DFT results

Formula	Theory	Singlet–triplet splitting E(singlet) − E(triplet) [eV]
OV⁰ in 3C-SiC at (+0.8, −1.2, 0)% strain	r²SCAN with broken-symmetry determinants	0.20